Simulation summary

LaNiZr$_{2}$N$_{4}$ (Cmcm) by DFT (r2SCAN) -> elastic constant C$_{44}$ 114 GPa, elastic constant C$_{55}$ 99.7 GPa, elastic constant C$_{66}$ 113 GPa
Nd$_{2}$Cu$_{2}$Cd (P4/mbm) by DFT (r2SCAN) -> elastic constant C$_{11}$ 83.2 GPa, elastic constant C$_{12}$ 56.7 GPa, elastic constant C$_{13}$ 58.8 GPa, elastic constant C$_{33}$ 76.0 GPa, elastic constant C$_{44}$ 23.7 GPa, elastic constant C$_{66}$ 25.1 GPa
PdAu2Sn4 (C2/m) by DFT (r2SCAN) -> elastic constant C$_{11}$ 144 GPa, elastic constant C$_{12}$ 56.3 GPa, elastic constant C$_{13}$ 50.7 GPa, elastic constant C$_{22}$ 106 GPa, elastic constant C$_{23}$ 73.9 GPa, elastic constant C$_{33}$ 112 GPa
BiTaS$_{4}$ (C2/m) by r²SCAN+rVV10 -> elastic constant C$_{46}$ -18.0 GPa
Ba$_{3}$Ta$_{4}$O$_{12}$ (Im$\bar{3}$m) by DFT (r2SCAN) -> elastic constant C$_{11}$ 411 GPa, elastic constant C$_{12}$ 101 GPa, elastic constant C$_{44}$ 101 GPa
Gd2Ge2O7 (P-1) by DFT (r2SCAN) -> elastic constant C$_{24}$ -11.2 GPa, elastic constant C$_{25}$ 4.2 GPa, elastic constant C$_{26}$ -0.7 GPa, elastic constant C$_{34}$ -10.7 GPa, elastic constant C$_{35}$ 5.6 GPa, elastic constant C$_{36}$ -3.5 GPa
Cu$_{3}$Ag (C2/m) by DFT (r2SCAN) -> elastic constant C$_{11}$ 187 GPa, elastic constant C$_{12}$ 122 GPa, elastic constant C$_{13}$ 106 GPa, elastic constant C$_{22}$ 175 GPa, elastic constant C$_{23}$ 132 GPa, elastic constant C$_{33}$ 175 GPa
CaVF7 (P21/m) by DFT (r2SCAN) -> elastic constant C$_{11}$ 49.5 GPa, elastic constant C$_{12}$ 37.7 GPa, elastic constant C$_{13}$ 38.1 GPa, elastic constant C$_{22}$ 77.0 GPa, elastic constant C$_{23}$ 56.6 GPa, elastic constant C$_{33}$ 133 GPa
SrGeV$_{2}$O$_{8}$ (P$\bar{3}$) by DFT (r2SCAN) -> elastic constant C$_{11}$ 73.0 GPa, elastic constant C$_{12}$ -9.0 GPa, elastic constant C$_{13}$ 38.1 GPa, elastic constant C$_{33}$ 112 GPa, elastic constant C$_{44}$ 43.7 GPa, elastic constant C$_{14}$ 9.7 GPa
NbSiO$_{4}$ (I4$_{1}$/amd) by DFT (r2SCAN) -> elastic constant C$_{11}$ 400 GPa, elastic constant C$_{12}$ 46.9 GPa, elastic constant C$_{13}$ 141 GPa, elastic constant C$_{33}$ 571 GPa, elastic constant C$_{44}$ 117 GPa, elastic constant C$_{66}$ 15.7 GPa
Ba$_{4}$SrCa$_{3}$ (Pmn2$_{1}$) by DFT (r2SCAN) -> elastic constant C$_{44}$ 7.3 GPa, elastic constant C$_{55}$ 6.0 GPa, elastic constant C$_{66}$ 7.0 GPa
Cr(PO$_{4}$)F (C2/c) by r²SCAN+U -> elastic constant C$_{44}$ 19.0 GPa, elastic constant C$_{55}$ 81.7 GPa, elastic constant C$_{66}$ 49.4 GPa, elastic constant C$_{15}$ 17.4 GPa, elastic constant C$_{25}$ 15.7 GPa, elastic constant C$_{35}$ -11.3 GPa
Ru2GaAl (P4/mmm) by DFT (r2SCAN) -> elastic constant C$_{11}$ 342 GPa, elastic constant C$_{12}$ 166 GPa, elastic constant C$_{13}$ 169 GPa, elastic constant C$_{33}$ 339 GPa, elastic constant C$_{44}$ 134 GPa, elastic constant C$_{66}$ 134 GPa
TiVMoGa (F-43m) by DFT (r2SCAN) -> elastic constant C$_{11}$ 215 GPa, elastic constant C$_{12}$ 135 GPa, elastic constant C$_{44}$ 93.7 GPa
Ta2Te (P4/nmm) by r²SCAN+rVV10 -> elastic constant C$_{11}$ 186 GPa, elastic constant C$_{12}$ 85.4 GPa, elastic constant C$_{13}$ 37.1 GPa, elastic constant C$_{33}$ 70.5 GPa, elastic constant C$_{44}$ 11.0 GPa, elastic constant C$_{66}$ 72.4 GPa
Ba$_{2}$Sr$_{4}$Ca$_{5}$ (C2/m) by DFT (r2SCAN) -> elastic constant C$_{11}$ 25.2 GPa, elastic constant C$_{12}$ 6.7 GPa, elastic constant C$_{13}$ 4.1 GPa, elastic constant C$_{22}$ 27.1 GPa, elastic constant C$_{23}$ 6.9 GPa, elastic constant C$_{33}$ 23.5 GPa